Simulation summary

DFT (PBE) predicts that NbKSe3 [R3m] has a conventional cell volume (hexagonal axes, Z = 3) of 421.6 Å³.

r²SCAN+rVV10 predicts that CdBiO2I [Cmcm] has a conventional cell volume (Z = 4) of 412.4 Å³ and a volume per atom of 20.62 Å³.

DFT (r2SCAN) gives Rb2Cu3RhF12 [R-3m] a conventional cell volume (hexagonal axes) of 817.6 Å³ and a number of atoms in the cell of 54.

DFT (r2SCAN) predicts that SrHgO2 [R-3m] has a conventional cell volume (hexagonal axes, Z = 3) of 242.6 Å³.

DFT (r2SCAN) gives ScIrPt2 [P4/mmm] a conventional cell volume of 61.76 Å³ and a number of formula units Z of 1.

vdW-DF-C09 predicts that NbTaC2 [P-6m2] has a conventional cell volume of 51.94 Å³, a number of atoms in the cell of 4 and a volume per atom of 12.99 Å³.

DFT (r2SCAN) gives AgLi2PS4 [Pmn2_1] a conventional cell volume of 321.4 Å³ and a number of formula units Z of 2.

DFT (r2SCAN) gives La2O2S [Pnnm] a conventional cell volume of 198.9 Å³, a number of formula units Z of 2 and a volume per atom of 19.89 Å³.

DFT (PBEsol) gives GaPt2Y [P6_3/mmc] a conventional cell volume of 146.0 Å³, a number of formula units Z of 2 and a volume per atom of 18.25 Å³.

DFT (r2SCAN) gives CaOHF [Pnma] a conventional cell volume (16 atoms) of 203.4 Å³.

DFT (PBEsol) gives Hg3MgO4 [Amm2] a conventional cell volume (16 atoms) of 265.7 Å³.

DFT (r2SCAN) predicts that Os4TaHf5 [P4/mmm] has a conventional cell volume of 176.3 Å³ and a number of formula units Z of 1.